DFT results

At the r2SCAN meta-GGA level, ScMg14Zn in P4/mmm shows a K0 of 42 GPa. According to r2SCAN meta-GGA, Al3Pd3ZrY2 in Amm2, orthorhombic has a K0 of 112 GPa. According to SevenNet-0 (machine-learned potential), MnNi6Ga in P4/mmm has a K0 of 149 GPa. At the r2SCAN meta-GGA level, AlZn2Sc3 in P4/mmm, tetragonal shows a K0 of 82 GPa. At the r2SCAN meta-GGA level, Mn2SrGe2 in I4/mmm, tetragonal shows a K0 of 63 GPa. According to r2SCAN meta-GGA, GaAu2Ge2 in Cmc2_1, orthorhombic (on the lattice of Au2GaSn2) has a K0 of 9 GPa. According to PET-OMAD-S (machine-learned potential), GaNaGeS4 in I-4, tetragonal has a K0 of 24 GPa. At the r2SCAN+U level, MgVO3 in Cmcm shows a K0 of 120 GPa. At the r2SCAN+rVV10 level, thiospinel CoRh2S4 in Fd-3m shows a K0 of 108 GPa. According to r2SCAN meta-GGA, ScAlB3 in Cmcm has a K0 of 189 GPa. According to DFT (PBEsol), Pt3Cu5 in R-3m has a K0 of 213 GPa. According to AM05, BiIn2AgI6 in R3, rhombohedral has a K0 of 22 GPa. At the DFT (PBEsol) level, AlGaAu2O4 in P-6m2, hexagonal shows a K0 of 183 GPa. At the r2SCAN meta-GGA level, ZnIr5Mg2Si2 in P4/mbm, tetragonal shows a K0 of 203 GPa. According to r2SCAN meta-GGA, CrTiVSe4 in Cm has a K0 of 65 GPa. At the r2SCAN meta-GGA level, Ta3TiN4 in Pm-3m, cubic shows a K0 of 342 GPa.